DFT results

Within r2SCAN, AlB in R3m, No. 160 is found to have an electronic density of states at the Fermi level N(E_F) of 0.17 per eV per atom.

Within r2SCAN, Sr2Ag5Ga2 in P4/mmm, No. 123 is found to have an electronic density of states at the Fermi level N(E_F) of 0.41 per eV per atom.

Ti8MnAl2 in Immm, No. 71 was studied in r2SCAN, where its electronic density of states at the Fermi level N(E_F) equals 0.68 per eV per atom.

Within r2SCAN, SrZnGa2Al in I-4m2, No. 119 is found to have an electronic density of states at the Fermi level N(E_F) of 0.23 per eV per atom.

Within r2SCAN, CsCl-type YbMg is found to have an electronic density of states at the Fermi level N(E_F) of 1.16 per eV per atom.

Within r2SCAN, Pt3CuZn2 in P4/mmm is found to have an electronic density of states at the Fermi level N(E_F) of 0.28 per eV per atom.

Within r2SCAN, La8CoNi2Ru in P2/m, No. 10 is found to have an electronic density of states at the Fermi level N(E_F) of 0.78 per eV per atom.

BaPdIn3 in Cmcm was studied in r2SCAN, where its electronic density of states at the Fermi level N(E_F) equals 0.36 per eV per atom.

Mn5Rh6Ge in Immm was studied in r2SCAN, where its electronic density of states at the Fermi level N(E_F) equals 0.43 per eV per atom.

Y3Ni2Zn4 in C2/m, No. 12 was studied in r2SCAN, where its electronic density of states at the Fermi level N(E_F) equals 0.75 per eV per atom.

Fe10Al6B in P-31m was studied in r2SCAN, where its electronic density of states at the Fermi level N(E_F) equals 0.54 per eV per atom.

Within r2SCAN, Ba5Ga3Al2Sn in P-6m2 is found to have an electronic density of states at the Fermi level N(E_F) of 0.41 per eV per atom.

AgMnOS in P4/nmm was studied in r2SCAN, where its electronic density of states at the Fermi level N(E_F) equals 0.27 per eV per atom.

ScZn2Al in P4/mmm, No. 123 was studied in r2SCAN, where its electronic density of states at the Fermi level N(E_F) equals 0.58 per eV per atom.

Within r2SCAN, Sc4In3Ge in Pmm2 is found to have an electronic density of states at the Fermi level N(E_F) of 0.82 per eV per atom.

Y3CoBi in P21/m was studied in r2SCAN+rVV10, where its electronic density of states at the Fermi level N(E_F) equals 0.72 per eV per atom.

Within r2SCAN, LaAuAsO in P4/nmm is found to have an electronic density of states at the Fermi level N(E_F) of 0.61 per eV per atom.

Within r2SCAN, Zr2IrPt in Pmc21, No. 26 is found to have an electronic density of states at the Fermi level N(E_F) of 0.79 per eV per atom.

Y2InC in R-3m, No. 166 was studied in r2SCAN, where its electronic density of states at the Fermi level N(E_F) equals 0.56 per eV per atom.

Within r2SCAN, ScZr2InB in P4/mmm, No. 123 is found to have an electronic density of states at the Fermi level N(E_F) of 0.49 per eV per atom.

Within r2SCAN, HfIrSn in P-62m, No. 189 is found to have an electronic density of states at the Fermi level N(E_F) of 0.17 per eV per atom.

Within r2SCAN, V3P in P42/n is found to have an electronic density of states at the Fermi level N(E_F) of 0.64 per eV per atom.

Within r2SCAN, TiTaC2 in R-3m, No. 166 is found to have an electronic density of states at the Fermi level N(E_F) of 0.28 per eV per atom.

iron diantimonide in I4/mcm, No. 140 was studied in r2SCAN, where its electronic density of states at the Fermi level N(E_F) equals 0.45 per eV per atom.

SrAu6Si in R-3m was studied in r2SCAN, where its electronic density of states at the Fermi level N(E_F) equals 0.38 per eV per atom.

Within r2SCAN+rVV10, bismuth monophosphide in C2/m, No. 12 is found to have an electronic density of states at the Fermi level N(E_F) of 0.22 per eV per atom.

La2IrPdZn in P4/nmm, No. 129 was studied in r2SCAN, where its electronic density of states at the Fermi level N(E_F) equals 0.46 per eV per atom.

Within r2SCAN, Sc5Sn3As in P63/mcm, No. 193 is found to have an electronic density of states at the Fermi level N(E_F) of 0.33 per eV per atom.

Within r2SCAN, NbCuSn in Pnma, No. 62 is found to have an electronic density of states at the Fermi level N(E_F) of 0.11 per eV per atom.

Within r2SCAN, Ti6Zn5In in Immm is found to have an electronic density of states at the Fermi level N(E_F) of 0.46 per eV per atom.

Cr5Te4Se4 in C2/m, No. 12 was studied in r2SCAN, where its electronic density of states at the Fermi level N(E_F) equals 0.35 per eV per atom.

Within r2SCAN, ZrAg2Zn9 in R-3m, No. 166 is found to have an electronic density of states at the Fermi level N(E_F) of 0.35 per eV per atom.